DFT results

Compound, Symmetry, Case, Functional, Result
La₃CuSnSe₇, #173, Sb at the Sn position, r2SCAN+rVV10 with HSE06 band edges, zero phonon line (electron capture at charge +1) 1.12 eV; relaxation energy (electron capture at charge +1) 0.34 eV; mean phonon energy (electron capture at charge +1) 22 meV; lower bound on the Huang Rhys factor (electron capture at charge +1) 15.7; classical barrier to nonradiative capture (electron capture at charge +1) 0.44 eV; emission peak if radiative (electron capture at charge +1) 0.78 eV
(001)-oriented double perovskite Sr₂GdRuO₆ surface, -, "top layer 2 O, then GdRu, from the bulk band edges", r2SCAN, surface ionization energy 4.76 eV
Ti₅Fe₃, #123, -, r2SCAN, mean Bader charge (Ti) 0.89 e; mean Bader charge (Fe) -1.45 e
monolayer BiOBr stacked on monolayer PtO₂, -, -, r2SCAN+rVV10 with HSE06 band edges, electron barrier from the lower sheet into the upper -0.0113 eV
SrIrPdSi2, I-4m2, -, r2SCAN, absorption of a small sphere in water (400 to 700 nm) 24 μm²/μm³; absorption of a small sphere in water (700 to 1350 nm) 6.9 μm²/μm³
Bi2O3, P-421c, "+1% biaxial strain in the (001) plane, other dimensions held", r2SCAN, mean electron effective mass 0.36 m_e
C12H12S4, P21/c, at 1 GPa, HSE06+D3(BJ), theoretical band gap 2.27 eV
ZrW₂AlC₂, #194, -, MS2, theoretical band gap 0.00 eV